r²SCAN run on CaMg2WO6 (space group R3) finished: electron band mass = 5.40 m_e
r²SCAN run on rhombohedral RhGaO3 (space group R-3), evaluated at temperature T = 600 K finished: lattice contribution to the thermal conductivity along a within one grain of size 100 nm = 6.0 W/(m K), lattice thermal conductivity along the b axis within a single 100 nm grain = 6.0 W/(m K), grain-interior phonon thermal conductivity parallel to c at 100 nm grain size = 5.2 W/(m K)
r²SCAN run on BaAuAl (space group P4/nmm) finished: mean Bader charge on barium atoms = 1.12 e, mean Bader charge on gold atoms = -2.59 e, mean Bader charge on aluminum atoms = 1.46 e
r²SCAN run on rhombohedral Au2Ba3 (space group R-3), neutral Au vacancy (VAu) finished: net moment change per monovacancy (ΔM_vac) = -1.11 μB